Simulation summary

crystal; space group; system; theory; remark; result
hexagonal perovskite Ba3MgSb2O9; -; Ni_Mg defect; r2SCAN with HSE06 band edges; -; "zero-phonon energy for electron capture at a centre of charge +1 3.97 eV; lattice relaxation energy for electron capture by the +1 charge state 0.60 eV; ⟨ħω⟩ (e⁻ capture, initial q = +1) 77 meV; lower bound on the HR factor for electron capture at charge +1 7.8; configuration-coordinate crossing-point barrier for electron capture by the +1 charge state 4.69 eV; PL band maximum ħω_max for radiative capture of a CBM electron in charge state +1 3.37 eV"
monoclinic GeSi2O6; C2/c; Cl_O defect, 8f lattice site located at 0.11, 0.12, 0.55; r2SCAN with HSE06 band edges; -; "zero-phonon line energy E_ZPL for capture of a hole by the defect with charge 0 4.00 eV; lattice relaxation energy for hole capture by the 0 charge state 2.44 eV; average phonon energy for hole capture in charge state 0 47 meV; PL peak position for radiative hole capture by the 0 charge state 1.56 eV; luminescence band width at 300 K for capture of a hole by the defect with charge 0 0.94 eV"
AgCuZnSnSe4; I-4; Sb on Sn's site; r2SCAN+rVV10 with HSE06 band edges; -; "zero-phonon line energy E_ZPL for capture of a hole by the defect with charge 0 0.47 eV; lattice relaxation energy for hole capture by the 0 charge state 0.10 eV; PL peak position for radiative hole capture by the 0 charge state 0.37 eV; luminescence band width at 300 K for capture of a hole by the defect with charge 0 0.17 eV"
hexagonal rubidium magnesium fluoride; -; Ho_Mg defect, 2a position with (x, y, z) = (0, 0, 0); r2SCAN with HSE06 band edges; -; "zero-phonon line energy E_ZPL for capture of a hole by the defect with charge 0 8.36 eV; lattice relaxation energy for hole capture by the 0 charge state 1.36 eV; average phonon energy for hole capture in charge state 0 47 meV; lower bound on the HR factor for hole capture at charge 0 28.9; PL peak position for radiative hole capture by the 0 charge state 7.00 eV"
La3NbO4Se2F2; Pnma; F vacancy, site 4c at 0.06 0.25 0.83; r2SCAN with HSE06 band edges; "further charges may be stable; By its imaginary polar vibration the perfect crystal would distort at 0 K, and these numbers are for the undistorted form"; "zero-phonon line energy E_ZPL for capture of a hole by the defect with charge 0 2.14 eV; lattice relaxation energy for hole capture by the 0 charge state 0.66 eV; average phonon energy for hole capture in charge state 0 67 meV; lower bound on the HR factor for hole capture at charge 0 9.9; classical barrier for nonradiative hole capture in charge state 0 0.83 eV; PL peak position for radiative hole capture by the 0 charge state 1.48 eV"
zinc-blende GaP; F-43m; P vacancy; DFT-HSE06; further charges may be stable; "zero-phonon line energy E_ZPL for capture of a hole by the defect with charge 0 1.35 eV; lattice relaxation energy for hole capture by the 0 charge state 0.43 eV; average phonon energy for hole capture in charge state 0 20 meV; lower bound on the HR factor for hole capture at charge 0 21.8; classical barrier for nonradiative hole capture in charge state 0 0.48 eV; PL peak position for radiative hole capture by the 0 charge state 0.91 eV"
wurtzite beryllium oxide; -; C_O defect; r2SCAN with HSE06 band edges; -; "zero-phonon line energy E_ZPL for capture of a hole by the defect with charge -2 5.15 eV; lattice relaxation energy for hole capture by the -2 charge state 1.36 eV; average phonon energy for hole capture in charge state -2 117 meV; lower bound on the HR factor for hole capture at charge -2 11.6; classical barrier for nonradiative hole capture in charge state -2 2.65 eV; PL peak position for radiative hole capture by the -2 charge state 3.79 eV"
B-tantalum pentoxide; -; O_i defect; r2SCAN with HSE06 band edges; -; "zero-phonon line energy E_ZPL for capture of a hole by the defect with charge -2 2.37 eV; lattice relaxation energy for hole capture by the -2 charge state 1.10 eV; average phonon energy for hole capture in charge state -2 48 meV; lower bound on the HR factor for hole capture at charge -2 22.7; classical barrier for nonradiative hole capture in charge state -2 0.37 eV; PL peak position for radiative hole capture by the -2 charge state 1.28 eV"
BaLa2ZnO5; I4/mcm; K on Ba's site; r2SCAN with HSE06 band edges; -; "zero-phonon energy for electron capture at a centre of charge 0 4.16 eV; lattice relaxation energy for electron capture by the 0 charge state 0.91 eV; ⟨ħω⟩ (e⁻ capture, initial q = 0) 39 meV; lower bound on the HR factor for electron capture at charge 0 23.1; configuration-coordinate crossing-point barrier for electron capture by the 0 charge state 2.91 eV; PL band maximum ħω_max for radiative capture of a CBM electron in charge state 0 3.25 eV"
NdOCl; P4/nmm; Mg on Nd's site; r2SCAN with HSE06 band edges; further charges may be stable; "zero-phonon energy for electron capture at a centre of charge 0 5.04 eV; lattice relaxation energy for electron capture by the 0 charge state 1.14 eV; ⟨ħω⟩ (e⁻ capture, initial q = 0) 47 meV; lower bound on the HR factor for electron capture at charge 0 24.0; configuration-coordinate crossing-point barrier for electron capture by the 0 charge state 3.36 eV; PL band maximum ħω_max for radiative capture of a CBM electron in charge state 0 3.91 eV"
hexagonal magnesium boron nitride; -; Si_B defect; r2SCAN with HSE06 band edges; -; "zero-phonon line energy E_ZPL for capture of a hole by the defect with charge -1 1.52 eV; lattice relaxation energy for hole capture by the -1 charge state 0.93 eV; classical barrier for nonradiative hole capture in charge state -1 0.09 eV; PL peak position for radiative hole capture by the -1 charge state 0.58 eV"
Ho2Si4CN6; P21/c; Zr on Ho's site, site 4e at 0.16 0.09 0.42; r2SCAN with HSE06 band edges; further charges may be stable; "zero-phonon line energy E_ZPL for capture of a hole by the defect with charge 0 3.28 eV; lattice relaxation energy for hole capture by the 0 charge state 0.74 eV; average phonon energy for hole capture in charge state 0 66 meV; lower bound on the HR factor for hole capture at charge 0 11.3; classical barrier for nonradiative hole capture in charge state 0 2.19 eV; PL peak position for radiative hole capture by the 0 charge state 2.54 eV"
YInF6; Fm-3m; Sn on In's site; r2SCAN with HSE06 band edges; -; "zero-phonon line energy E_ZPL for capture of a hole by the defect with charge -1 6.01 eV; lattice relaxation energy for hole capture by the -1 charge state 2.24 eV; average phonon energy for hole capture in charge state -1 50 meV; lower bound on the HR factor for hole capture at charge -1 45.1; classical barrier for nonradiative hole capture in charge state -1 1.59 eV; PL peak position for radiative hole capture by the -1 charge state 3.77 eV"
monoclinic CsOH·3H2O; P21/c; Ca_Cs defect; r2SCAN+rVV10 with HSE06 band edges; -; "zero-phonon line energy E_ZPL for capture of a hole by the defect with charge 0 5.71 eV; lattice relaxation energy for hole capture by the 0 charge state 0.78 eV; average phonon energy for hole capture in charge state 0 119 meV; classical barrier for nonradiative hole capture in charge state 0 7.79 eV; PL peak position for radiative hole capture by the 0 charge state 4.93 eV; luminescence band width at 300 K for capture of a hole by the defect with charge 0 0.73 eV"
cubic Ca3Al2Si3O12; Ia-3d; Mg_Al defect; r2SCAN with HSE06 band edges; further charges may be stable; "zero-phonon energy for electron capture at a centre of charge 0 5.61 eV; lattice relaxation energy for electron capture by the 0 charge state 1.29 eV; ⟨ħω⟩ (e⁻ capture, initial q = 0) 75 meV; lower bound on the HR factor for electron capture at charge 0 17.1; configuration-coordinate crossing-point barrier for electron capture by the 0 charge state 3.63 eV; PL band maximum ħω_max for radiative capture of a CBM electron in charge state 0 4.32 eV"
triclinic C20H10F2N2O2; P-1; S_F defect; r2SCAN+rVV10 with HSE06 band edges; -; "zero-phonon line energy E_ZPL for capture of a hole by the defect with charge -1 2.04 eV; lattice relaxation energy for hole capture by the -1 charge state 0.16 eV; PL peak position for radiative hole capture by the -1 charge state 1.88 eV; luminescence band width at 300 K for capture of a hole by the defect with charge -1 0.21 eV"
monoclinic SbO2F; Cc; O_F defect; r2SCAN with HSE06 band edges; further charges may be stable; zero-phonon energy for electron capture at a centre of charge 0 1.70 eV
CuBS2; I-42d; Ho on Cu's site; r2SCAN with HSE06 band edges; further charges may be stable; "zero-phonon line energy E_ZPL for capture of a hole by the defect with charge 0 1.79 eV; lattice relaxation energy for hole capture by the 0 charge state 0.12 eV; average phonon energy for hole capture in charge state 0 57 meV; classical barrier for nonradiative hole capture in charge state 0 5.80 eV; PL peak position for radiative hole capture by the 0 charge state 1.67 eV; luminescence band width at 300 K for capture of a hole by the defect with charge 0 0.22 eV"
monoclinic BaPd(SO4)2; C2/m; Cl_O defect, 4i position, fractional coordinates 0.36, 0, 0.03; r2SCAN with HSE06 band edges; -; "zero-phonon line energy E_ZPL for capture of a hole by the defect with charge 0 2.01 eV; classical barrier for nonradiative hole capture in charge state 0 0.07 eV"
rhombohedral Ba2BiSbO6; -; Sn_Bi defect; r2SCAN with HSE06 band edges; -; "zero-phonon line energy E_ZPL for capture of a hole by the defect with charge -1 2.00 eV; lattice relaxation energy for hole capture by the -1 charge state 0.83 eV; average phonon energy for hole capture in charge state -1 56 meV; lower bound on the HR factor for hole capture at charge -1 14.8; PL peak position for radiative hole capture by the -1 charge state 1.17 eV"
monoclinic LiBeN; P21/c; v_Be defect; r2SCAN with HSE06 band edges; -; "zero-phonon energy for electron capture at a centre of charge -1 1.76 eV; lattice relaxation energy for electron capture by the -1 charge state 0.66 eV; ⟨ħω⟩ (e⁻ capture, initial q = -1) 91 meV; lower bound on the HR factor for electron capture at charge -1 7.2; configuration-coordinate crossing-point barrier for electron capture by the -1 charge state 0.46 eV; PL band maximum ħω_max for radiative capture of a CBM electron in charge state -1 1.10 eV"
double perovskite La2MgGeO6; -; v_Ge defect; r2SCAN with HSE06 band edges; further charges may be stable; "zero-phonon energy for electron capture at a centre of charge -3 4.20 eV; lattice relaxation energy for electron capture by the -3 charge state 1.06 eV; ⟨ħω⟩ (e⁻ capture, initial q = -3) 49 meV; lower bound on the HR factor for electron capture at charge -3 21.8; configuration-coordinate crossing-point barrier for electron capture by the -3 charge state 2.32 eV; PL band maximum ħω_max for radiative capture of a CBM electron in charge state -3 3.14 eV"
tetragonal Ba2HfTiO6; P4mm; H_i defect; r2SCAN with HSE06 band edges; further charges may be stable; "zero-phonon line energy E_ZPL for capture of a hole by the defect with charge 0 3.46 eV; lattice relaxation energy for hole capture by the 0 charge state 0.84 eV; average phonon energy for hole capture in charge state 0 82 meV; lower bound on the HR factor for hole capture at charge 0 10.3; classical barrier for nonradiative hole capture in charge state 0 2.02 eV; PL peak position for radiative hole capture by the 0 charge state 2.61 eV"
TlDySe2; R-3m; Tl on Se's site; r2SCAN+rVV10 with HSE06 band edges; further charges may be stable; "zero-phonon line energy E_ZPL for capture of a hole by the defect with charge -1 0.95 eV; lattice relaxation energy for hole capture by the -1 charge state 0.30 eV; average phonon energy for hole capture in charge state -1 11 meV; lower bound on the HR factor for hole capture at charge -1 26.0; classical barrier for nonradiative hole capture in charge state -1 0.36 eV; PL peak position for radiative hole capture by the -1 charge state 0.65 eV"